First-principles data

formula & symmetry & functional & DOS at the Fermi level [per eV per atom] \\
\hline
Ni₆ZnB₂ & Immm & DFT (r2SCAN) & 0.46 \\
Ti$_4$N$_3$ & Cmmm & DFT (r2SCAN) & 0.52 \\
Sc$_4$C$_5$ & Pbam & DFT (r2SCAN) & 0.31 \\
HfRh$_4$Zn$_2$Al & P4/mmm & DFT (r2SCAN) & 0.22 \\
ZrCoGe & P$\bar{6}$2m & DFT (r2SCAN) & 0.37 \\
Pd$_{13}$Au$_3$ & Amm2 & DFT (r2SCAN) & 1.28 \\
Ni$_{12}$Al$_3$As & P4/mmm & DFT (r2SCAN) & 0.50 \\
Hf$_3$Co$_4$Ge$_2$Si$_2$ & Immm & DFT (r2SCAN) & 0.40 \\